Computed values

formula	symmetry	case	functional	remark	result	measured
Zr6AuTe2	P-62m	-	r2SCAN meta-GGA	-	elastic stiffness constant C11 199 GPa; elastic stiffness constant C12 91.5 GPa; elastic stiffness constant C13 86.4 GPa; elastic stiffness constant C33 169 GPa; elastic stiffness constant C44 56.1 GPa	-
TiO2	I4/mmm	-	r2SCAN meta-GGA	-	electron effective mass in the ab plane 1.0 mₑ; electron effective mass along [001] 0.42 mₑ	TiO2 (anatase, I41/amd): electron mass = 1 m_e (smallest effective mass, slightly oxygen-deficient), electron mass = 1 m_e (approximate)
C13H11CoNO6	P-1	-	r²SCAN+rVV10	-	conduction-band effective mass at 4° from [111] 10 mₑ; conduction-band effective mass at 2° from [11−1] 42 mₑ	-
Ba3Fe2TeO9	P6_3mc	-	r²SCAN+U shifted to the HSE06 gap	-	direct optical absorption onset E_onset at 1 μm⁻¹ 3.87 eV; computed absorption onset energy minus bandgap 0.02 eV; direct optical absorption onset E_onset at 10 μm⁻¹ 4.38 eV; coefficient of direct absorption for 589 nm light 0.00 per μm; theoretical maximum power conversion efficiency of a 0.5 μm thick solar cell from direct absorption 0.1 %	-
ordered In0.5Ga0.5As0.25P0.75	R3m	at 1 GPa	SOGGA	-	lowest zone-centre optic mode frequency (negative when imaginary) 36.93 cm^-1	-
AgSn2Te3	Immm	-	LAK	-	DOS near EF (about ±0.2 eV) 0.362 states/eV per atom	-
Sc5IrPt4	P4/mmm	-	r2SCAN meta-GGA	-	density of states at the Fermi energy 0.49 per eV per atom	-
Cs3Mo6O2(PO4)2(P2O7)4	P-1	-	r2SCAN meta-GGA	-	mean-field estimate of the ordering temperature 713 K; TCW 435 K; magnon bandwidth 384 meV	-
ordered GeTe0.75Se0.25	P2/c	-	HSE06 hybrid DFT	-	HSE06 conduction-band complexity factor 8.9; HSE06 conduction-band effective mass in the light-mass direction 0.05 mₑ; maximum eigenvalue of the electron effective mass tensor at the HSE06 level 1.11 mₑ; minimum same-k energy spacing from the lowest conduction band to the next near the conduction band minimum in HSE06 0.01 eV; assured electron Fermi-surface complexity factor Nv*K* at the HSE06 level 6.8; assured electron density-of-states effective mass (HSE06) 0.40 mₑ	-
Ca3La2Ag4	P-3m1	-	r2SCAN meta-GGA	-	Js 0.045 T; DOS spin polarization at EF 9 %	-
InGa4AlP6	Pmm2	-	WC	-	computed Eg^dir 1.435 eV	-
LaInWO6	P-31c	-	r2SCAN meta-GGA	-	highest LO frequency of the IR-active modes 702 cm^-1	-
C8H10N14O4	P-1	-	HSE06 hybrid DFT	-	computed minimum direct energy gap 3.24 eV; computed band gap in the presence of spin-orbit coupling 2.89 eV	-
Sn2WF8	C2/m	-	r²SCAN+U+rVV10	-	volume per atom 16.5 Å³/atom	-
Rb2Am3O6	C2/m	-	HSE06 hybrid DFT	-	computed minimum direct energy gap 0.49 eV	-
SiS	P2_1/c	-	HSE06+D3	-	computed minimum direct energy gap 1.01 eV; density 2.35 g cm⁻³; decomposition energy (negative if stable) 77 meV per atom	SiS (phase not stated): density = 1.853 g/cm³ (288 K)
Rb2Cu3PuF12	P-1	-	r²SCAN+U	-	plutonium site moment 3.52 μ_B	-
MoTeS	R3m	-	r²SCAN and r²SCAN+rVV10	-	ordinary refractive index 4.270; n (E ∥ c) 2.777	-
Na2Pt(OH)6	P-3	at 300 K	r²SCAN+rVV10	-	lattice thermal conductivity along the a axis 3.4 W/m·K; lattice thermal conductivity along the b axis 3.4 W/m·K	-
CaHf2N3	P6_3/mmc	-	r2SCAN meta-GGA	-	nearest-neighbour bond length d(Hf–N) 2.20 Å; nearest-neighbour bond length d(Ca–N) 2.48 Å	-
IrPtZn6	Pmm2	-	r2SCAN meta-GGA	-	Fermi-level density of states g(EF) in the presence of SOC 0.29 per eV per atom; SOC-corrected cohesive energy 2.88 eV per atom	-
Rb2HfBr2Cl4	I4/mmm	-	r²SCAN+rVV10	-	formation energy relative to the convex hull 3 meV per atom; cohesive energy 4.03 eV per atom; density 4.04 g cm⁻³; formation enthalpy with spin-orbit coupling -2.191 eV per atom	-
Tl2ThSnTe4	P2/m	-	r²SCAN+rVV10	-	energy separation between the two highest valence bands 0.91 eV	-
CaPo	Fm-3m	electrons	r²SCAN+SOC	The undoped crystal's own electrons and holes change the coefficient by 10 μV/K or more up to 10¹⁸ per cm³ at 900 K, and the second set's often at heavier doping and lower temperature too. Those values hang on the gap, and on giving electrons and holes the same relaxation time. r2SCAN usually makes a gap too narrow. HSE06 gives these bands a gap of 1.21 eV	Seebeck coefficient at 900 K and a carrier concentration of 1e+18 cm⁻³ -595 μV/K; Seebeck coefficient at 900 K and a carrier concentration of 1e+19 cm⁻³ -433 μV/K; Seebeck coefficient at 900 K and a carrier concentration of 1e+20 cm⁻³ -241 μV/K; Seebeck coefficient at 900 K and a carrier concentration of 1e+21 cm⁻³ -86 μV/K	-
Ti3Ir2Cu	Cmmm	-	r2SCAN meta-GGA	-	volume per atom 14.6 Å³/atom	-
36H-SiC	P3m1	+0.5% biaxial strain in the (0001) plane	DFT (PBEsol)	-	lowest zone-centre optic mode frequency (negative when imaginary) 25.82 cm^-1; orientationally averaged electronic relative permittivity εr,∞ 7.203; long-wavelength refractive index n∞ averaged over polarisation directions 2.684; birefringence (ne − no) 0.039	unstrained SiC (phase not stated): electronic permittivity = 6.52 (300 K), refractive index = 2.68, size of the birefringence = 0.043 (single crystal, at 589 nm)
Rh6Ge2Si	P-62m	-	r2SCAN meta-GGA	-	bandwidth of hyperbolic dispersion 0.00 eV; mean imaginary part of the interband dielectric function from 800 to 2500 nm 53	-
BaCa2	Immm	-	r2SCAN meta-GGA	-	elastic stiffness constant C11 26.0 GPa; elastic stiffness constant C12 12.3 GPa; elastic stiffness constant C13 1.0 GPa; elastic stiffness constant C22 17.1 GPa; elastic stiffness constant C23 11.0 GPa; elastic stiffness constant C33 25.6 GPa	-
CaYPd2	P4/mmm	-	r2SCAN meta-GGA	-	density of states at the Fermi energy 0.46 per eV per atom	-
Ni4AgSe8	F-43m	+2.4% uniaxial strain along [111], other dimensions held	MS0	-	DOS near EF (about ±0.4 eV) 0.534 states/eV per atom	-
Tl2SrNpS4	P2/m	-	r²SCAN+rVV10	-	electron occupation of the 6s subshell per thallium atom 1.9; band center ε_6s − E_VBM of occupied Tl states -4.48 eV; electron occupation of the 6p subshell per thallium atom 0.9; electron occupation of the 6d subshell per neptunium atom 2.3; electron occupation of the 5f subshell per neptunium atom 3.9; band center ε_5f − E_VBM of occupied Np states -1.12 eV	-
ordered Mg0.75Zn0.25Te	P-43m	vanadium-for-magnesium substitution	r²SCAN+rVV10 with HSE06 band edges	-	free-to-bound emission linewidth at 300 K (electron capture in charge state +1) 0.30 eV	-